orthorhombic Rb4Ag2PbBi (space group Amm2) by r²SCAN+rVV10 → density 5.20 g/cc, energy relative to the most stable decomposition products 102 meV atom⁻¹, cohesive energy of the solid 2.14 eV atom⁻¹, DOS at the Fermi level 0.06 per eV per atom
tetragonal SrBe2P2 (space group I4/mmm) by r²SCAN+rVV10 → density 3.34 g/cc, cohesive energy of the solid 4.21 eV atom⁻¹